Computed values

Compound	Symmetry	Functional	Result
ferroelectric LiTaO3	-	GGA-PBE	cell volume V (hexagonal axes) 325.3 Å³; number of atoms in the cell 30
Hf4RuRh3	I4/mmm	GGA-PBEsol	cell volume V 268.6 Å³; number of formula units Z 2
ordered MgTe0.25Se0.75	R3m	GGA-PBEsol	cell volume V (hexagonal axes) 668.0 Å³; number of atoms in the cell 24
VSnPtS6	P3m1	rev-vdW-DF2	cell volume V 176.9 Å³; number of atoms in the cell 9
VTaC2	R-3m	GGA-PBEsol	cell volume V (hexagonal axes) 119.5 Å³; number of atoms in the cell 12; volume per atom 9.959 Å³
SrCuP	P63/mmc	GGA-PBE	cell volume V (6 atoms) 127.0 Å³
Co7RhZn4B4	P1	r²SCAN	cell volume V 161.3 Å³; number of formula units Z 1
Fe2Al2As2O9	Pbam	PBE+U	cell volume V 384.0 Å³; number of atoms in the cell 30
CaCrAs	P4/nmm	r²SCAN	cell volume V 125.4 Å³; number of atoms in the cell 6
KRuF4	Cmcm	r²SCAN	cell volume V (24 atoms) 380.9 Å³
LaCo5Ge3	Pnma	r²SCAN	cell volume V (36 atoms) 533.9 Å³
MgZrN2	R-3m	PET-OMAD-S (machine-learned potential)	cell volume V (hexagonal axes) 135.7 Å³; number of formula units Z 3; volume per atom 11.31 Å³
TiAlO3	R3c	LDA	cell volume V (hexagonal axes, Z = 6) 275.9 Å³
Ag4MnCl7	P1	r2SCAN+U	cell volume V (12 atoms) 267.0 Å³
Er4BSe3	Cmmm	r²SCAN	cell volume V 353.9 Å³; number of atoms in the cell 16
thenardite (Na2SO4)	Fddd	MACE-MPA-0 (machine-learned potential)	cell volume V 745.5 Å³; number of formula units Z 8